First-principles data

At the r2SCAN and r2SCAN+rVV10 level, ZnInGaTe2Se2 in P1 shows a static dielectric constant ε_0 of 11.